Crystal & Symmetry & Theory & Result \\
\hline
Cs$_2$Mn(SeO$_4$)$_2$·6H$_2$O Tutton's salt & - & r2SCAN+U shifted to the HSE06 gap & RI at 589 nm (vibration direction 29° from a) 1.56; RI at 589 nm (along b) 1.57; refractive index at 12° from [001] at a wavelength of 589 nm 1.58 \\
Cs$_2$TlI$_3$ & Immm & r2SCAN shifted to the HSE06 gap with spin–orbit coupling & RI at 589 nm (along a) 2.00; RI at 589 nm (along b) 2.00; real part of the refractive index for E ∥ c at 589 nm 1.97 \\
SrMn$_2$(P$_2$O$_7$)$_2$ & P$\bar{1}$ & r2SCAN+U shifted to the HSE06 gap & 589 nm refractive index along an indicatrix axis inclined at 42° to b 1.68; RI at 589 nm (vibration direction 55° from a) 1.76; RI at 589 nm (vibration direction 45° from a) 1.82 \\
CaRu(PO4)2 & C2/m & r2SCAN shifted to the HSE06 gap & real part of the refractive index for E ∥ c at 589 nm 1.95; 589 nm refractive index along an indicatrix axis inclined at 3° to b 2.02; refractive index n for 589 nm light polarised nearly normal to the b–c plane 2.05 \\
HgBr2·H2O & Cmc21 & r2SCAN+rVV10 shifted to the HSE06 gap & RI at 589 nm (along a) 2.17; RI at 589 nm (along b) 1.66; real part of the refractive index for E ∥ c at 589 nm 1.67 \\
NaSnN & P6$_3$mc & r2SCAN+rVV10 shifted to the HSE06 gap & refractive index perpendicular to the c axis at 589 nm 3.17; real part of the refractive index for E ∥ c at 589 nm 2.76 \\
AcGeF7 & P21/m & r2SCAN shifted to the HSE06 gap & RI at 589 nm (along b) 1.46; refractive index at 25° from [001] at a wavelength of 589 nm 1.47; RI at 589 nm (vibration direction 37° from a) 1.47 \\
BaNbF7 & P21/m & r2SCAN shifted to the HSE06 gap & RI at 589 nm (vibration direction 7° from a) 1.60; RI at 589 nm (along b) 1.60; RI at 589 nm (close to the ab-plane normal) 1.61 \\
LiBeP & P4/nmm & r2SCAN shifted to the HSE06 gap & refractive index perpendicular to the c axis at 589 nm 3.06; real part of the refractive index for E ∥ c at 589 nm 2.90 \\
KAsClF$_3$ & P$\bar{1}$ & r2SCAN shifted to the HSE06 gap & RI at 589 nm (vibration direction 50° from a) 1.57; refractive index at 31° from [001] at a wavelength of 589 nm 1.72; 589 nm refractive index along an indicatrix axis inclined at 12° to b 1.74 \\
Cs$_2$In$_2$(Te$_4$O$_{10}$)(TeO$_3$)$_2$ & P$\bar{1}$ & r2SCAN shifted to the HSE06 gap & 589 nm refractive index along an indicatrix axis inclined at 35° to b 1.86; RI at 589 nm (vibration direction 33° from a) 1.98; refractive index at 36° from [001] at a wavelength of 589 nm 2.01 \\
Tl$_2$PbI$_2$Br$_2$ & I4/mmm & r2SCAN+rVV10 shifted to the HSE06 gap & refractive index perpendicular to the c axis at 589 nm 2.43; real part of the refractive index for E ∥ c at 589 nm 2.72 \\
In$_3$ZrF$_7$ & P1 & r2SCAN+rVV10 shifted to the HSE06 gap & 589 nm refractive index along an indicatrix axis inclined at 41° to b 2.06; 589 nm refractive index along an indicatrix axis inclined at 51° to b 2.22; RI at 589 nm (vibration direction 35° from a) 2.29 \\
Na$_2$TeBr$_6$ & R$\bar{3}$ & r2SCAN+rVV10 shifted to the HSE06 gap & refractive index perpendicular to the c axis at 589 nm 2.41; real part of the refractive index for E ∥ c at 589 nm 2.42 \\
Ba$_2$Sr$_2$La$_2$Cu$_6$O$_{13}$ & Fmm2 & r2SCAN shifted to the HSE06 gap & RI at 589 nm (along a) 2.63; RI at 589 nm (along b) 3.28; real part of the refractive index for E ∥ c at 589 nm 2.35 \\
Cu2FeBr4 & I-42m & r2SCAN+U+rVV10 shifted to the HSE06 gap & refractive index perpendicular to the c axis at 589 nm 2.14; real part of the refractive index for E ∥ c at 589 nm 2.01 \\